Calculated properties

| Crystal | Symmetry | Theory | Result |
|---|---|---|---|
| Fe3Co4Ga | P4/mmm, tetragonal | r²SCAN | V/N 11.4 Å³ per atom |
| Al4B2N2As3P | P1, triclinic | WC | V/N 14.9 Å³ per atom |
| TlBa2Ca3Cu4O11 | Pmm2, orthorhombic | r²SCAN | average QTAIM charge of Tl 1.38 e; average QTAIM charge of Ba 1.56 e; average QTAIM charge of Ca 1.58 e; average QTAIM charge of Cu 1.08 e; average QTAIM charge of O -1.23 e |
| Ba3CaZn2 | P4mm, tetragonal | r²SCAN | elastic stiffness constant C11 32.8 GPa; elastic stiffness constant C12 11.1 GPa; elastic stiffness constant C13 8.8 GPa; elastic stiffness constant C33 25.0 GPa; elastic stiffness constant C44 8.7 GPa; elastic stiffness constant C66 13.9 GPa |